Simulation summary

crystal & symmetry & method & result \\
\hline
LuFe₁₂B₆ & No. 166 & r2SCAN & unit cell volume (hexagonal axes) 588.8 Å³; number of atoms in the cell 57 \\
V₈GaC₄ & No. 12 & r2SCAN & conventional cell volume (Z = 2) 289.4 Å³ \\
Mg₆S₂SeTe₃ & No. 156 & PBEsol & unit-cell volume (Z = 1) 338.4 Å³ \\
Pt₂Rh & No. 164 & PBE & cell volume V (3 atoms) 45.33 Å³; volume per atom 15.11 Å³ \\
TiV₂CrC₄ & No. 160 & r2SCAN & unit cell volume (hexagonal axes) 217.2 Å³; number of atoms in the cell 24; volume per atom 9.052 Å³ \\
BaFe₂HfO₆ & No. 123 & SevenNet-l3i5 (machine-learned potential) & conventional cell volume (10 atoms) 120.0 Å³; volume per atom 12.00 Å³ \\
Ta₂O₅ & No. 59 & LDA & unit cell volume 188.3 Å³; number of atoms in the cell 14; volume per atom 13.45 Å³ \\
hR24-WB₃ & - & r2SCAN & cell volume V (hexagonal axes, Z = 6) 219.4 Å³ \\
V₃Ag₂ & No. 69 & r2SCAN & unit cell volume 297.8 Å³; number of atoms in the cell 20 \\
Y₂IrSi₂ & No. 127 & r2SCAN & cell volume V 189.0 Å³; number of formula units Z 2 \\
Li₂CuBiS₄ & No. 7 & PBEsol & conventional cell volume 345.4 Å³; number of atoms in the cell 16 \\
In₅P₄Sb & No. 8 & r2SCAN & unit cell volume 548.5 Å³; number of formula units Z 2; volume per atom 27.42 Å³ \\
ordered Si₀.₅Ge₀.₅ & No. 44 & r2SCAN+rVV10 & cell volume (12 atoms) 254.3 Å³; volume per atom 21.19 Å³ \\
IrPtCuGa & No. 216 & optB88-vdW & cell volume V 226.4 Å³; number of formula units Z 4; volume per atom 14.15 Å³ \\
Ca₂UAs₂O₁₀ & No. 12 & r2SCAN & unit cell volume (Z = 2) 413.8 Å³; volume per atom 13.79 Å³ \\
ZrHfN₂ & No. 166 & r2SCAN & cell volume (hexagonal axes) 142.0 Å³; number of formula units Z 3; volume per atom 11.84 Å³ \\